DFT results

formula  symmetry  theory  result
TiZrS$_{6}$  Pm, monoclinic  r2SCAN+rVV10  ∂E$_{g}$/∂p 6.2 meV/GPa; calculated volume deformation potential of the band gap a$_{V}$ -0.24 eV; calculated change in the smallest direct energy gap per unit volumetric strain -0.49 eV; bulk modulus B 38.6 GPa
(H$_{3}$O)Al(H$_{5}$O$_{2}$)F$_{5}$·2H$_{2}$O  Pc, monoclinic  r2SCAN+rVV10  ∂E$_{g}$/∂p 39.9 meV/GPa; calculated volume deformation potential of the band gap a$_{V}$ -1.41 eV; calculated change in the smallest direct energy gap per unit volumetric strain -2.84 eV; bulk modulus B 35.3 GPa
Ca$_{2}$SrTeO$_{6}$  P2$_{1}$/c, monoclinic  DFT (r2SCAN)  ∂E$_{g}$/∂p 64.2 meV/GPa; calculated volume deformation potential of the band gap a$_{V}$ -6.86 eV; calculated change in the smallest direct energy gap per unit volumetric strain -8.12 eV; bulk modulus B 107 GPa
Al$_{2}$MgSi$_{6}$O$_{16}$  P1, triclinic  DFT (r2SCAN)  ∂E$_{g}$/∂p 62.3 meV/GPa; calculated volume deformation potential of the band gap a$_{V}$ -2.05 eV; calculated change in the smallest direct energy gap per unit volumetric strain -2.09 eV; bulk modulus B 33.0 GPa
Ag$_{2}$O$_{5}$Se  Pnnm, orthorhombic  DFT (r2SCAN)  ∂E$_{g}$/∂p 0.1 meV/GPa; calculated volume deformation potential of the band gap a$_{V}$ 0.00 eV; calculated change in the smallest direct energy gap per unit volumetric strain -0.25 eV; d ln μ/d ln V of the magnetic moment μ -1.41; bulk modulus B 37.3 GPa
BiCa$_{4}$SbS  I4mm, tetragonal  r2SCAN+rVV10  ∂E$_{g}$/∂p -30.8 meV/GPa; calculated volume deformation potential of the band gap a$_{V}$ 1.31 eV; calculated change in the smallest direct energy gap per unit volumetric strain 2.10 eV; bulk modulus B 42.6 GPa
C$_{2}$H$_{4}$N$_{8}$O$_{2}$Rb$_{2}$  P2$_{1}$/c, monoclinic  r2SCAN+rVV10  ∂E$_{g}$/∂p -86.7 meV/GPa; calculated volume deformation potential of the band gap a$_{V}$ 2.08 eV; calculated change in the smallest direct energy gap per unit volumetric strain -0.44 eV; bulk modulus B 24.0 GPa
RuPdAg$_{2}$F$_{8}$  P$\bar{1}$, triclinic  DFT (r2SCAN)  ∂E$_{g}$/∂p -3.1 meV/GPa; calculated volume deformation potential of the band gap a$_{V}$ 0.10 eV; calculated change in the smallest direct energy gap per unit volumetric strain 0.20 eV; d ln μ/d ln V of the magnetic moment μ 0.09; bulk modulus B 32.1 GPa